Calculated properties

Within DFT-r2SCAN, a substitutional I impurity at the Se site in CsCuCdSe2 [Cmme] (1/12 substitution) is found to have an average distance from the dopant site to its nearest neighbor of 2.998 Å and a relative change in volume per atom of 0.172 %.